DFT results

Within DFT (PBE), Cu5FBr4 [I4/mmm] is found to have a volume of the conventional unit cell (20 atoms) of 396.2 Å³. Sr2SI2 [P-3m1] was studied in r2SCAN+D4, where its volume of the conventional unit cell equals 188.0 Å³, its number of formula units Z equals 1 and its volume per atom equals 37.60 Å³. monoclinic magnesium zinc aluminum nitride Mg₃Zn₃Al₄N₈ [#5] was studied in r2SCAN meta-GGA, where its volume of the conventional unit cell equals 401.5 Å³ and its number of formula units Z equals 2. Within MACE-MPA-0 (machine-learned potential), MgAuCuGa [F-43m] is found to have a volume of the conventional unit cell (16 atoms) of 255.2 Å³ and a volume per atom of 15.95 Å³. rhombohedral intermetallic Hf₂PdZn₁₆ [#160] was studied in r2SCAN meta-GGA, where its volume of the conventional unit cell (hexagonal axes) equals 831.1 Å³, its number of atoms in the cell equals 57 and its volume per atom equals 14.58 Å³. orthorhombic hafnium tungsten oxide HfWO₅ [#25] was studied in DFT (PBE), where its volume of the conventional unit cell equals 192.5 Å³ and its number of formula units Z equals 2. Within SevenNet-0+D3(BJ) (machine-learned potential), orthorhombic C₄H₁₁NO₂S [#31] is found to have a volume of the conventional unit cell of 315.6 Å³ and a number of atoms in the cell of 38. Within PET-OMAD-S (machine-learned potential), orthorhombic scandium gallium aluminum nitride ScGa₂AlN₄ [#65] is found to have a volume of the conventional unit cell (16 atoms) of 153.7 Å³ and a volume per atom of 9.605 Å³.